First-principles data

[r²SCAN] chalcopyrite magnesium silicon arsenide: unit cell volume = 373.9 Å³, number of formula units Z = 4
[rev-vdW-DF2] Sn3GeS8 (P2/m, no. 10): unit cell volume = 266.3 Å³, number of formula units Z = 1
[vdW-DF-cx] ZrRh2Cu (P4/mmm, no. 123): unit cell volume = 58.40 Å³, number of atoms in the cell = 4
[PET-OMAD-S (machine-learned potential)] SrSn2Se3 (Immm, no. 71): unit cell volume = 333.2 Å³, number of formula units Z = 2
[r²SCAN] Al4CrO5(OH)5 (Cm, no. 8): unit cell volume (Z = 2) = 321.2 Å³
[r²SCAN] K2LiOCl (P4/mmm): unit cell volume = 105.7 Å³, number of atoms in the cell = 5, volume per atom = 21.14 Å³
[SevenNet-0+D3(BJ) (machine-learned potential)] In3GaSe3S (P3m1, no. 156): unit cell volume = 219.9 Å³, number of formula units Z = 1, volume per atom = 27.49 Å³
[r2SCAN+rVV10] LaNd3Ag4Cl16 (P-4, no. 81): unit cell volume (Z = 1) = 613.9 Å³
[r²SCAN] elpasolite Cs2LiLaBr6 (Fm-3m): unit cell volume (40 atoms) = 1451 Å³
[r2SCAN+D4] Li4P2Se6 (C2/m, no. 12): unit cell volume = 510.7 Å³, number of formula units Z = 2
[LDA] B2NP (P-6m2, no. 187): unit cell volume = 47.25 Å³, number of atoms in the cell = 4
[PET-OMAD-S+D3(BJ) (machine-learned potential)] h-ScN (P63/mmc): unit cell volume (4 atoms) = 51.39 Å³, volume per atom = 12.85 Å³
[r²SCAN] Li2Mo3S4 (P1, no. 1): unit cell volume (18 atoms) = 296.6 Å³
[r2SCAN+rVV10] Pr2BiN (P4/nmm, no. 129): unit cell volume = 212.9 Å³, number of atoms in the cell = 8
[SevenNet-0 (machine-learned potential)] MoRu2IrO8 (Pmmm, no. 47): unit cell volume = 134.1 Å³, number of atoms in the cell = 12
[PBEsol+D3] LiSrP (P-6m2): unit cell volume (Z = 1) = 64.44 Å³